Simulation summary

ThUPt2 in Pmmn by r²SCAN => E$_f$ -1.07 eV per atom
ScAgTe$_2$ in P-42$_1$m, tetragonal by r²SCAN => E$_f$ -0.93 eV per atom
FeTaO$_4$ (iron(III) tantalate) in P2/c, monoclinic by r2SCAN+U => E$_f$ -2.59 eV per atom
Y$_2$CBi in R-3m, rhombohedral by r²SCAN => E$_f$ -0.73 eV per atom
Y2Ti3O9 in Pnma by r²SCAN => E$_f$ -3.53 eV per atom
Fe$_2$Ni$_3$Pt$_3$ in Pmmm, orthorhombic by r²SCAN => E$_f$ -0.27 eV per atom
Ta$_6$C in P-31m, trigonal by MACE-MPA-0 (machine-learned potential) => E$_f$ -0.08 eV per atom
RbKNaP in P6$_3$mc, hexagonal by HSE06 => E$_f$ -0.28 eV per atom
AgSbSn in Amm2 by PBEsol => E$_f$ 0.06 eV per atom
PdNi$_5$B$_2$ in Immm, orthorhombic by LDA (remark: doubtful: it includes the strain energy of another functional's geometry) => E$_f$ -0.19 eV per atom
NaMoO(P$_2$O$_7$) in P2$_1$2$_1$2$_1$, orthorhombic by r2SCAN+U => E$_f$ -2.35 eV per atom
In$_2$GaAs$_2$Sb in P-3m1, trigonal by HSE06 (remark: doubtful: it includes the strain energy of another functional's geometry) => E$_f$ -0.02 eV per atom